First-principles data

Crystal & Symmetry & Method & Compression modulus [GPa] & observed \\
\hline
rhombohedral Sn$_{2}$Ge$_{9}$Si$_{5}$ & R3m, rhombohedral & PET-OMat-S (machine-learned potential) & 60 & - \\
monoclinic Rh$_{4}$Mg$_{7}$La$_{3}$ & C2/m, monoclinic & DFT (r2SCAN) & 66 & - \\
Mo2NiB2 & Immm & DFT (r2SCAN) & 315 & - \\
tetragonal RhNi$_{3}$La$_{2}$Si$_{4}$ & P$\bar{4}$m2, tetragonal & DFT (r2SCAN) & 133 & - \\
tetragonal Co$_{4}$Sc$_{5}$Si & P4/mmm, tetragonal & SevenNet-l3i5 (machine-learned potential) & 111 & - \\
monoclinic Ru$_{3}$In$_{4}$NaO$_{14}$ & C2, monoclinic & DFT (r2SCAN) & 148 & - \\
monoclinic BaPt$_{2}$GeBi & P2$_{1}$/m, monoclinic & DFT (r2SCAN) & 89 & - \\
K4(CO3)2·3H2O & C2/c & DFT (r2SCAN) & 34 & - \\
Ca5MgGa6 & Immm & DFT (r2SCAN) & 44 & - \\
orthorhombic perovskite RuGdO$_{3}$ & - & DFT (r2SCAN) & 203 & - \\
ZnMnSi2O6 & C2/c & r2SCAN+U & 98 & - \\
tetragonal Pd$_{2}$TeO$_{6}$ & P4$_{2}$/mnm, tetragonal & DFT (r2SCAN) & 202 & - \\
orthorhombic AuY$_{2}$Ge & Amm2, orthorhombic & PET-OMat-S (machine-learned potential) & 79 & - \\
monoclinic Y$_{2}$C$_{2}$Te & C2/c, monoclinic & DFT (r2SCAN) & 78 & - \\
antifluorite Li$_{2}$Se & - & DFT (r2SCAN) & 35 & - \\
orthorhombic ZnPd$_{2}$Sr$_{2}$ & Immm, orthorhombic & DFT (r2SCAN) & 55 & - \\
tetragonal AgNi$_{2}$V & P4/mmm, tetragonal & hybrid DFT (HSE06) & 164 & - \\
trigonal Nb$_{3}$SeIBr$_{3}$Cl$_{3}$ & P3m1, trigonal & r2SCAN+rVV10 & 28 & - \\
tetragonal InHfSc$_{2}$C & P4/mmm, tetragonal & DFT (r2SCAN) & 120 & - \\
ZnCr2O4 & Fd-3m & DFT-PBE & 178 & bulk modulus 183.1 GPa (spinel) \\
Ca2Pt3 & Cmce & DFT (r2SCAN) & 101 & - \\
Sr2YAu4Ga3 & P-4m2 & DFT (r2SCAN) & 71 & - \\
orthorhombic SnSr & Cmcm, orthorhombic & DFT (r2SCAN) & 36 & - \\
CdZnGe2As4 & I-4 & DFT (r2SCAN) & 65 & - \\
Y3GaO6 & R-3 & DFT (r2SCAN) & 159 & - \\
Ta2RuAl & Immm & DFT-PBEsol & 209 & - \\
orthorhombic InYS$_{3}$ & Pnma, orthorhombic & DFT (r2SCAN) & 72 & - \\
tetragonal Al$_{5}$Rh$_{4}$Co & P4/mmm, tetragonal & DFT (r2SCAN) & 208 & - \\
La3NbO7 & Cmcm & DFT (r2SCAN) & 129 & - \\
rhombohedral RbBe$_{2}$BO$_{3}$F$_{2}$ & R32, rhombohedral & r2SCAN+rVV10 & 58 & - \\
CaPb3 & Pm-3m & DFT (r2SCAN) & 42 & - \\
orthorhombic SrV$_{2}$O$_{9}$P$_{2}$ & Pnma, orthorhombic & r2SCAN+U & 100 & - \\